DFT results

rev-vdW-DF2 predicts that trigonal Ag2 O3 Se1 [#157] has a total magnetic moment per atom of 0.00 μB per atom. r²SCAN gives tetragonal As1 K1 Mn1 [#129] a theoretical density of 3.78 g/cm^3 and an atomization energy per atom of 3.01 eV per atom. r²SCAN predicts that K2V2O5 [Fdd2] has a total magnetic moment per atom of 0.22 μB per atom. r²SCAN gives SrCa3Cu2 [Amm2] a volume of 31.9 Å^3/atom. GGA-PBE predicts that the point defect In_Mg in cubic Mg3 S4 Zn1 [#221] (16.7% In) has a unit-cell edge length a of 5.258 Å, an average distance from the dopant site to its 6 nearest neighbors of 2.674 Å and a lattice volume change on a per-atom basis of 3.669 %. r²SCAN gives trigonal Ag1 Cs1 F6 Sn1 [#149] a total magnetic moment per atom of 0.00 μB per atom. PBEsol+DMFT at 600 K with a fixed double counting gives hexagonal Mn1 Si1 Ta1 [#189] (double counting: fixed, kelvin: 600) a magnetic-ion share of the DMFT DOS at the gap edge where that share is smaller (0 if gapless or if a wide band sets the gap) of 0.0 %. GGA-PBEsol predicts that cubic Sb2 Si1 [#205] has a ΔH_f of 0.19 eV per atom. GGA-PBEsol gives B1 HfC a ΔH_f of -1.02 eV per atom. When HfC (Fm-3m) is measured, the formation enthalpy is -209.6 kJ/mol, or -1.086 eV/atom. SevenNet-l3i5 (machine-learned potential) predicts that tetragonal Co3 Ga1 Mn3 Sn1 [#99] has an elastic constant C44 of 124.9 GPa. GGA-PBE predicts that anatase TiO2 has a theoretical density of 3.79 g/cm^3, an energy above the lowest-energy combination of other phases of 6 meV/atom and an atomization energy per atom of 6.89 eV per atom. Experimentally, it has a density of 3.9 g/cm³ (anatase) and a cohesive energy of 6.5625 eV per atom (anatase, 0 K). r2SCAN+U predicts that tetragonal Fe3 O4 Zn1 [#131] has a theoretical density of 5.08 g/cm^3. GGA-PBE predicts that Ca2TeSe [P4/mmm] has a mixing enthalpy with respect to Fm-3m CaSe and Fm-3m CaTe of 32.95 meV/atom. r2SCAN+rVV10, for the best-conducting or the mean polarisation gives hexagonal Hg4 I1 [#191] a lowest plasmon energy for the most conductive or the average polarisation of 6.42 eV. r2SCAN, of the electrons alone, at long wavelengths predicts that monoclinic F6 Li2 Zr1 [#15] has a refractive index of 1.554 and a n_max − n_min of 0.049. HSE06+D3 gives monoclinic I2 Nb1 S2 [#12] a volume of 26.9 Å^3/atom.